Computed values

According to r2SCAN, Co substituting for Ru in RuIr3 (I4/mmm) (1 in 8) has an average DOS within approximately ±0.4 eV of the Fermi level of 0.847 states/eV per atom, a spin polarization near EF of -2.57 % and a highest spin moment of any atom of 1.977 Bohr magnetons.
At the HSE06 level, La2ScZrAs4 (No. 10) shows an average DOS within approximately ±0.4 eV of the Fermi level of 0.235 states/eV per atom.
According to r2SCAN, ZrTiSn (P4/nmm) has an average DOS within approximately ±0.4 eV of the Fermi level of 0.881 states/eV per atom.
At the HSE06 level, a Va_Al (q = 0) center (site 1 of 3) in Sr2Zn3Al4Si (No. 115) (30-site supercell) shows an average DOS within approximately ±0.4 eV of the Fermi level of 0.312 states/eV per atom.
At the r2SCAN level, a P_O center in CaNi3O4 (No. 223) (1/16 substitution) shows an average DOS within approximately ±0.4 eV of the Fermi level of 0.292 states/eV per atom, a spin polarization near EF of -3.56 %, a net magnetic moment of the simulation cell (spin only) of 1.522 Bohr magnetons and a highest spin moment of any atom of 0.262 Bohr magnetons.
At the HSE06 level, Pd2AlCu (No. 51) (SL with (m, n) = (4, 4)) shows an average DOS within approximately ±0.4 eV of the Fermi level of 0.242 states/eV per atom.
According to r²SCAN+D3(BJ), an Ag_Cu (q = 0) center in AgCuS6 (No. 2) (32-site supercell) has an average DOS within approximately ±0.4 eV of the Fermi level of 0.283 states/eV per atom.
At the HSE06 level, IrPtGe (F-43m) shows an average DOS within approximately ±0.4 eV of the Fermi level of 0.275 states/eV per atom.
At the LDA level, a Ga_Nb center in 2H-niobium diselenide (No. 194) (1/8 substitution) shows an average DOS within approximately ±0.4 eV of the Fermi level of 0.540 states/eV per atom.
According to PBEsol, a Cl_Se center in Hf6FeSe2 (No. 157) (1/6 substitution) has an average DOS within approximately ±0.4 eV of the Fermi level of 0.700 states/eV per atom.
At the HISS level, a N_S center in Zr2AgS4 (No. 227) (1/32 substitution) shows an average DOS within approximately ±0.4 eV of the Fermi level of 0.297 states/eV per atom.
According to PBEsol, MnAl2Ga (P63/mmc) has an average DOS within approximately ±0.4 eV of the Fermi level of 0.770 states/eV per atom, a spin polarization near EF of -52.88 % and a highest spin moment of any atom of 1.119 Bohr magnetons.
According to mTASK, ScTi5N6 (No. 12) (at a pressure of 8 GPa) has an average DOS within approximately ±0.4 eV of the Fermi level of 0.328 states/eV per atom.
According to AM05, Se substituting for As (site 2 of 3) in In6As5Sb (P-1) (1 in 10) has an average DOS within approximately ±0.4 eV of the Fermi level of 0.449 states/eV per atom.
At the HISS level, GdPd2Ge2 (No. 69) shows an average DOS within approximately ±0.4 eV of the Fermi level of 0.357 states/eV per atom, a spin polarization near EF of -6.52 % and a highest spin moment of any atom of 7.132 Bohr magnetons.
At the LDA level, a Mn_Ir (q = 0) center in VMnIrNi (No. 47) (32-site supercell) shows an average DOS within approximately ±0.4 eV of the Fermi level of 0.854 states/eV per atom, a spin polarization near EF of -1.77 %, a net magnetic moment of the simulation cell (spin only) of 7.128 Bohr magnetons and a highest spin moment of any atom of 1.362 Bohr magnetons.
According to sX-LDA, a W_Nb center in NbRh (No. 123) (with 25% tungsten) has an average DOS within approximately ±0.4 eV of the Fermi level of 0.701 states/eV per atom.
At the LDA level, Cu substituting for Ni in ZrNi2Si2 (I4/mmm) (1 in 10) shows an average DOS within approximately ±0.4 eV of the Fermi level of 0.549 states/eV per atom.
According to HLE17, Sn substituting for Sb in MgPd2Sb (Fm-3m) (1 in 8) has an average DOS within approximately ±0.4 eV of the Fermi level of 0.295 states/eV per atom.
At the BEEF-vdW level, six-layer hexagonal barium ruthenate shows an average DOS within approximately ±0.4 eV of the Fermi level of 0.683 states/eV per atom.
According to HSEsol, Hf substituting for Ta in TaNb2Rh3 (P4/mmm) (1 in 4) has an average DOS within approximately ±0.4 eV of the Fermi level of 0.638 states/eV per atom.
According to HSE06, TaMoC2 (No. 3) has an average DOS within approximately ±0.4 eV of the Fermi level of 0.480 states/eV per atom.
According to BEEF-vdW, Cu substituting for Al in NbRu2Al (Fm-3m) (1 in 8) has an average DOS within approximately ±0.4 eV of the Fermi level of 0.403 states/eV per atom.
At the MS-B86bl level, Ta2RhAuCo2Cd2 (P-4m2) (1 + 1 superlattice) (remark: doubtful) shows an average DOS within approximately ±0.4 eV of the Fermi level of 0.500 states/eV per atom, a spin polarization near EF of -14.08 % and a highest spin moment of any atom of 1.585 Bohr magnetons.